First-principles data

| crystal | space group | case | method | energy of cleavage [J/m²] |
|---|---|---|---|---|
| monoclinic ordered Zr0.5Ti0.5SeTe | P2/m | 2D sheet, 1L | DFT (LDA) | 0.27 |
| rhombohedral CaS2O6 | R3 | 2D sheet, thickness of 2 layers | SevenNet-l3i5+D3(BJ) (machine-learned potential) | 0.17 |
| rhombohedral SbSeCl | R-3m | 2D sheet, thickness of 5 layers | rVV10 | 0.33 |
| Hf3TiS8 | R-3m | sheet, 1 layer | PET-OMat-S+D3(BJ) (machine-learned potential) | 0.38 |
| orthorhombic NbWSSe3 | Pmn21 | 2D sheet, 1L | rVV10 | 0.48 |
| monoclinic InSb3STe5 | Cm | 2D sheet, 1L | rVV10 | 0.43 |
| USb2O6 | C2/m | sheet, 1 layer | r²SCAN+D3(BJ) | 0.57 |
| triclinic BiTe2Br4 | P-1 | 2D sheet, 1L | rVV10 | 0.35 |
| monoclinic Hf2SnSe5Te | Cm | 2D sheet, thickness of 2 layers | r²SCAN+D3(BJ) | 0.32 |
| rhombohedral silicon phosphide | R-3m | 2D sheet, thickness of 2 layers | PET-MAD-S 1.6+D3(BJ) (machine-learned potential) | 0.30 |
| SnS2 | R-3m | sheet, 3 layers | PET-OMAD-S+D3(BJ) (machine-learned potential) | 0.53 |
| orthorhombic BiNO4 | Aem2 | 2D sheet, thickness of 2 layers | MACE-MPA-0+D3(BJ) (machine-learned potential) | 0.03 |
| rhombohedral Te2Se | R3m | 2D sheet, thickness of 2 layers | r²SCAN+D4 | 0.31 |
| Y2O2BrI | P4mm | sheet, 2 layers | MACE-MPA-0+D3(BJ) (machine-learned potential) | 0.32 |
| monoclinic AgBrCl | P21/m | 2D sheet, thickness of 2 layers | r²SCAN+D4 | 0.21 |
| hexagonal YFBr2 | P63/mmc | 2D sheet, thickness of 3 layers | MACE-MPA-0+D3(BJ) (machine-learned potential) | 0.21 |
| monoclinic NbSn2S4Se2 | C2/m | 2D sheet, thickness of 3 layers | r²SCAN+D3(BJ) | 0.32 |
| ZrF4 | Ccce | sheet, 1 layer | r²SCAN+D3(BJ) | 0.23 |
| rhombohedral ThOHCl | R-3m | 2D sheet, 1L | MACE-MPA-0+D3(BJ) (machine-learned potential) | 0.37 |
| NiO2 | R-3m | sheet, 2 layers | r²SCAN+D3(BJ) | 0.37 |
| rhombohedral RhSb3S8 | R-3m | 2D sheet, 1L | r²SCAN+D3(BJ) | 0.36 |
| orthorhombic LaAt3 | Cmcm | 2D sheet, thickness of 2 layers | PET-MAD-S 1.6+D3(BJ) (machine-learned potential) | 0.29 |
| WO2Cl2 | Cc | sheet, 3 layers | r²SCAN+rVV10 | 0.19 |
| orthorhombic BaSeS | Cmcm | 2D sheet, 1L | r²SCAN+D3(BJ) | 0.38 |